Simulation summary

BaMg2In2 (I4/mmm, #139) by HSE12s → cell volume (Z = 2) 302.2 Å³, volume per atom 30.22 Å³
CsRbIn2O4 (I-4) by r2SCAN+D4 → cell volume 319.9 Å³, number of formula units Z 2